## PbN3Cl (P21/m)
r2SCAN results
unit cell volume: 171.7 Å³
number of formula units Z: 2
volume per atom: 17.17 Å³

## BaSn2Ge2 (I4/mmm, #139)
HSE06 results
unit cell volume: 286.4 Å³
number of formula units Z: 2